{"compound": "Pd8Bi2S", "space_group": "Immm", "method": "HSE", "bandgap calculated with spin–orbit coupling (SOC) [eV]": 0.00}
{"compound": "Zn3IrLa", "space_group": "Cmcm, #63", "method": "r²SCAN", "bandgap calculated with spin–orbit coupling (SOC) [eV]": 0.00}
{"compound": "Ir7NiFe4", "space_group": "P-3m1, #164", "method": "r²SCAN", "bandgap calculated with spin–orbit coupling (SOC) [eV]": 0.00}
{"compound": "CaLa2ScTe4", "space_group": "P2/m", "method": "r²SCAN+rVV10", "bandgap calculated with spin–orbit coupling (SOC) [eV]": 0.00}